| Crystal | Symmetry | Case | Theory | Remark | Result |
|---|---|---|---|---|---|
| TaN (10-11) [P-62m]/ZrSe3 (001) [P21/m] interface | - | - | r²SCAN+rVV10 with HSE06 band edges | this method failed a lab check: a barrier's change between two metals on one substrate | electron barrier 0.16 eV; hole barrier 0.78 eV |
| LiHo3Ge2O8F2 | C2/c, monoclinic | erbium incorporated on the holmium sublattice (Er(Ho)), Wyckoff position 4e (0, 0.71, 0.25), at the chemical potential limit most favorable to the defect | r²SCAN with HSE06 band edges | further charges may be stable | formation energy with Fermi level in mid gap 0.00 eV |